Rh$_{3}$RuB$_{4}$ (#187) by r2SCAN meta-GGA -> energy of formation -0.4 eV per atom
PtTeSe (P3m1) by r2SCAN+D4 -> energy of formation -0.4 eV per atom
EuNiGaAl3 (Cmcm) by r2SCAN meta-GGA -> energy of formation -0.5 eV per atom
KIBr2Cl2 (Ima2) by r2SCAN+rVV10 -> energy of formation -0.9 eV per atom
Ni$_{3}$Co$_{2}$Fe$_{3}$ (#115) by DFT-LDA (remark: doubtful: it includes the strain energy of another functional's geometry) -> energy of formation 0.0 eV per atom
CaGe$_{3}$HCl$_{5}$ (#156) by vdW-DF-cx -> energy of formation -1.1 eV per atom
NaFeGe2O6 (C2/c) by r2SCAN+U -> energy of formation -1.9 eV per atom
TaWMo (P3m1) by r2SCAN meta-GGA -> energy of formation -0.1 eV per atom
MoSeBr3 (C2/m) by r2SCAN+rVV10 -> energy of formation -0.6 eV per atom
OsTcTh$_{2}$ (#225) by r2SCAN meta-GGA -> energy of formation -0.1 eV per atom
Be$_{4}$ReSi (#216) by r2SCAN meta-GGA -> energy of formation -0.2 eV per atom
aluminum diboride (#191) by AM05 -> energy of formation -0.1 eV per atom [measured: formation enthalpy = -66.94 kJ/mol (298 K)]